First-principles data

Sr2GeF8 (space group C2/m), (20-1) surface, ending in F over F and Sr, from the bulk band edges by r²SCAN → valence band maximum below the vacuum level 9.66 eV
MgBeTe₂ (101) surface (space group #122), outermost layer half a layer of Te, subsurface Mg, from the bulk band edges by HSE → valence band maximum below the vacuum level 6.44 eV
CdI2-type CoBr₂ (0001) surface by r²SCAN+rVV10 → valence band maximum below the vacuum level 6.64 eV
MnCrO₄ (011) surface (space group #63), outermost layer 4 O, subsurface Cr, from the bulk band edges by HSE → valence band maximum below the vacuum level 7.03 eV
ZnGa₂SiAs₄ (110) surface (space group #121), outermost layer ZnSiAs₂, subsurface Ga₂As₂, from the bulk band edges by HSE → valence band maximum below the vacuum level 5.43 eV
TaBO₄ (112) surface (space group #141), outermost layer O, subsurface O and TaB, from the bulk band edges by r²SCAN → valence band maximum below the vacuum level 8.19 eV
Cs₃In₂Br₉ (101̄1) surface (space group #194), outermost layer Br (out of CsBr), subsurface Cs (out of CsBr) and Cs₂Br₆, from the bulk band edges by r²SCAN+rVV10 → valence band maximum below the vacuum level 6.45 eV
Li2O (space group Fm-3m), (110) surface, 8.1 Å film by PBEsol+D3(BJ) → valence band maximum below the vacuum level 4.93 eV